Computed values

r2SCAN meta-GGA predicts that cubic CuAuBe₄ (space group No. 216) has a Cu-3d N(E_F) per eV per Cu atom of 0.089 and an Au-5d N(E_F) per eV per Au atom of 0.095.